We ran PET-OMat-S (machine-learned potential) on BaMg2Ag3 (space group P6/mmm, no. 191) and found that its conventional cell volume (6 atoms) is 147.5 Å³ and its volume per atom is 24.58 Å³. When W3Te2Se4 (space group Cm, no. 8) is calculated with r2SCAN, the conventional cell volume is 430.2 Å³, the number of formula units Z is 2 and the volume per atom is 23.90 Å³. When CrOsBr8 (space group P2) is calculated with r2SCAN+rVV10, the conventional cell volume is 275.6 Å³ and the number of formula units Z is 1. We ran PET-MAD-S 1.6 (machine-learned potential) on Mg3S2Se (space group P31m) and found that its conventional cell volume (Z = 2) is 286.5 Å³ and its volume per atom is 23.88 Å³. When WNi2Cu (space group Fm-3m, no. 225) is calculated with PBE, the conventional cell volume is 196.9 Å³, the number of formula units Z is 4 and the volume per atom is 12.30 Å³. When Y3Si2Cl (space group P-3m1, no. 164) is calculated with PET-OMAD-S (machine-learned potential), the conventional cell volume (6 atoms) is 141.9 Å³. When ScTiCu4SiAl (space group P4/mmm, no. 123) is calculated with LAK, the conventional cell volume is 112.3 Å³ and the number of formula units Z is 1. We ran r2SCAN on La2PSb (space group P4/mmm, no. 123) and found that its conventional cell volume is 127.1 Å³, its number of formula units Z is 1 and its volume per atom is 31.79 Å³.